Computed values

AgZn₃ (P-6m2, #187) by r2SCAN -> reflectance at 450 nm 73 %, reflectance at 550 nm 74 %, reflectance at 633 nm 73 %, reflectance at 650 nm 72 %
spinel HgCr₂S₄ by r2SCAN+rVV10 -> volume 19 Å^3/atom
Cu₃NbTe₃Se (R3m, #160), (10-11) facet, terminated by a half layer of Cu over 2 Te, from the bulk band edges by r2SCAN+rVV10 -> CBM depth below vacuum 3.3 eV
GaSi3N5 (P21) by r2SCAN -> volume 11 Å^3/atom
LuGeNO₂ (Imma, #74) by r2SCAN -> formation energy per atom -2.0 eV per atom
Cs₂Zn₂Si₈O₁₉ (C2, #5) by r2SCAN -> calculated minimum direct band gap 5.22 eV
Ni₈N (Fm-3m, #225), +0.5% uniaxial strain along [001] by PBEsol+SOC -> near-Fermi-level density of states (DOS, window half-width ≈ 0.2 eV) 1.387 states/eV per atom, maximum atom-resolved spin moment 0.601 μ_B, maximum absolute local orbital moment 0.063 μ_B
Ba₂CoRuO₆ (Cm, #8) by HSE06 -> max. abs. magnetic moment per Co atom (within atomic spheres) 2.92 μ_B, max. abs. magnetic moment per Ru atom (within atomic spheres) 1.55 μ_B, max. abs. magnetic moment per O atom (within atomic spheres) 0.25 μ_B
HfNbZr₂Ti₄As₄ (Amm2, #38) by r2SCAN -> near-Fermi-level density of states (DOS, window half-width ≈ 0.4 eV) 0.575 states/eV per atom
Bi₂CuRhO₆ (P2₁/c, #14) by r2SCAN -> N(E_F) with SOC 0.34 per eV per atom
Cs₂OsBr₂F₄ (Fmmm, #69) by r2SCAN+rVV10 -> energy separation to the next valence band of the same spin 0.53 eV
SrNiAl4 (Pmma) by r2SCAN -> Sr-site V_zz 3.30 ×10²¹ V/m², electric field gradient asymmetry η at the strontium nucleus 0.99, Sr quadrupolar coupling constant C_Q (absolute value) 24.3 MHz, frequency of the uppermost Sr NQR line 3.71 MHz, Ni-site V_zz -1.54 ×10²¹ V/m², electric field gradient asymmetry η at the nickel nucleus 0.89